Simulation summary

| Compound | Symmetry | Method | Result |
|---|---|---|---|
| orthorhombic CsAuBiAs (cesium gold bismuth arsenide) | C2221, #20 | r2SCAN+rVV10 | cell volume 1070 Å³; number of atoms in the cell 32 |
| hexagonal Cr3TlTe3 (chromium thallium telluride) | P63/m, #176 | SevenNet-l3i5 (machine-learned potential) | unit cell volume (14 atoms) 336.7 Å³ |
| monoclinic Ru2GaP (ruthenium gallium phosphide) | P21, #4 | DFT-PBE | unit-cell volume (Z = 2) 111.8 Å³; volume per atom 13.97 Å³ |
| La6SnS4 | Cmcm | r2SCAN+rVV10 | unit cell volume 1239 Å³; number of formula units Z 4 |